Compound	Theory	Remark	Result
monoclinic MoO2 (010)/hexagonal GaS (0001)	r2SCAN+rVV10	this method failed a lab check: work of separation	interfacial work of separation 0.20 J m-2
R-3c Al2O3(01-12) on I41/a SrZnF4(101)	r2SCAN+rVV10	-	interfacial work of separation 1.86 J m-2; shortest interatomic distance across the interface 1.79 angstrom; interfacial dipole shift 0.372 eV
rhombohedral CrCl3 (0001)/rhombohedral NiCl2 (0001)	r2SCAN+rVV10	-	interfacial work of separation 0.236 J m-2; shortest interatomic distance across the interface 3.63 angstrom; interfacial dipole shift 0.0132 eV
BL GaGeS	r2SCAN+rVV10	this method failed a lab check: work of separation	work of adhesion 0.256 J m-2
hexagonal Ti5Si3 (10-10)/tetragonal TiGa3 (112)	r2SCAN+rVV10	-	interfacial work of separation 3.43 J m-2; shortest interatomic distance across the interface 2.56 angstrom; contact potential difference (CPD) -0.396 eV
cubic LaN (100)/orthorhombic FeAs2 (101)	r2SCAN+rVV10	-	interfacial work of separation 1.34 J m-2; shortest interatomic distance across the interface 1.80 angstrom; interfacial dipole shift -2.18 eV
F-43m ZnSe(110) on F-43m ZnS(110)	r2SCAN+rVV10	-	interfacial work of separation 1.25 J m-2; shortest interatomic distance across the interface 2.31 angstrom; potential step due to the interface dipole 0.05 eV
I4/mmm MoSi2(110) on Pnma ZrGe(001)	r2SCAN+rVV10	-	interfacial work of separation 2.75 J m-2; shortest interatomic distance across the interface 2.55 angstrom; contact potential difference (CPD) 0.34 eV
hexagonal ZrTe (11-20)/triclinic Bi4O7 (010)	r2SCAN+rVV10	this method failed a lab check: work of separation	interfacial work of separation 2.47 J m-2
Sc-terminated ScB2 (11−21) (aluminium diboride type)/Cu (001) interface	r2SCAN+rVV10	-	interfacial work of separation 3.14 J m-2; work of adhesion (capped at twice the metal surface energy) 3.14 J m-2; contact angle 56 deg; interfacial spacing d 1.29 angstrom
Pnma Co2Si(101) on P63/mmc Lu(10-10), fit 3	r2SCAN+rVV10	-	interfacial work of separation 4.16 J m-2; shortest interatomic distance across the interface 2.54 angstrom; contact potential difference (CPD) 1.34 eV
cubic NbFeSb (110)/monoclinic MgWO4 (110)	r2SCAN+rVV10	-	interfacial work of separation 1.16 J m-2; shortest interatomic distance across the interface 2.04 angstrom; interfacial dipole shift 0.01 eV